Within r2SCAN with independent particles and HSE06's gap, where absorption reaches 1 per μm, orthorhombic BaBiO(BO₃) (Pnma) (remark: by direct transitions alone, 0.29 eV above the indirect gap) is found to have a photon energy at which absorption reaches 1 per μm of 5.32 eV.